Computed values

VFe2 (space group I4/mmm) by LDA -> unit-cell volume 65.78 Å³, number of atoms in the cell 6, volume per atom 10.96 Å³
CsCuSe (space group Cmcm) by r2SCAN -> unit-cell volume 416.9 Å³, number of atoms in the cell 12, volume per atom 34.74 Å³
Mg₂Cr₂Zr₂O₉ (space group P3̄c1) by PBE+U -> unit-cell volume 339.0 Å³, number of atoms in the cell 30
YBiAl₂O₆ (space group Pmn2₁) by r2SCAN -> unit-cell volume 210.4 Å³, number of atoms in the cell 20